Computed values

Calculations on Pca21 HfO2(210) on R-3m B6O(01-12) with r2SCAN+rVV10 yield an interfacial work of separation of 2.70 J/m², a shortest distance across the interface of 1.47 Å and an interface dipole Δ of -2.06 eV.

Calculations on Cd(0001) on Ti-ended Ti2SC(0001) (211 MAX structure) with r2SCAN+rVV10 yield an interfacial work of separation of 2.67 J/m², a work of adhesion (capped at twice the metal surface energy) of 0.919 J/m², a contact angle of 0 deg and an equilibrium interfacial distance d0 of 2.51 Å.

With r2SCAN+rVV10, we obtain for trigonal CaI2(0001) with a hexagonal ZnS(0001)A [4H polytype] overlayer an interfacial work of separation of 0.40 J/m², a shortest distance across the interface of 2.63 Å and an interface dipole Δ of -0.17 eV.

Calculations on tetragonal TiAlN2(001) [rock salt (100)] with a cubic TiN(100) overlayer with r2SCAN+rVV10 yield an interfacial work of separation of 3.88 J/m², a shortest distance across the interface of 2.07 Å and a contact potential of 1.16 eV.

With r2SCAN+rVV10, we obtain for P4/nmm CuMnAs(100) on P-3m1 Ge2Sb2Te5(0001) (remark: this method failed a lab check: work of separation) an interfacial work of separation of 0.87 J/m².

Calculations on I4/mmm TiGa3(112) on P42/mnm MgH2(100) with r2SCAN+rVV10 (remark: this method failed a lab check: work of separation) yield an interfacial work of separation of 1.15 J/m².

With r2SCAN+rVV10, we obtain for cubic Rb2TeCl6(111) with a tetragonal HfO2(101) overlayer an interfacial work of separation of 0.463 J/m², a shortest distance across the interface of 2.75 Å and an interface dipole Δ of 1.50 eV.

With r2SCAN+rVV10, we obtain for I4/mmm Pr2O2Te(101) on F-43m GaAs(111)B, fit 2 an interfacial work of separation of 1.25 J/m², a shortest distance across the interface of 1.89 Å and an interface dipole Δ of -3.06 eV.

With r2SCAN+rVV10, we obtain for LaOCl(001) (matlockite structure) with an Al3Sc(111) overlayer (remark: this method failed a lab check: a work of adhesion's change between two substrates) an interfacial work of separation of 0.33 J/m², a work of adhesion (capped at twice the metal surface energy) of 0.33 J/m² and a contact angle of 142 deg.

With r2SCAN+rVV10, we obtain for rhombohedral Al2O3(0001) with a triclinic Fe3Al2Si3(001) overlayer an interfacial work of separation of 1.99 J/m², a shortest distance across the interface of 1.86 Å and an interface dipole Δ of 1.21 eV.

With r2SCAN+rVV10, we obtain for cubic ScNiSb(110) with a rhombohedral LiPb(01-12) overlayer (remark: this method failed a lab check: work of separation) an interfacial work of separation of 1.53 J/m².

With r2SCAN+rVV10, we obtain for Sb(0001) on ZnF2(100) (rutile structure) (remark: this method failed a lab check: a work of adhesion's change between two substrates) an interfacial work of separation of 0.22 J/m², a work of adhesion (capped at twice the metal surface energy) of 0.22 J/m² and a contact angle of 105 deg.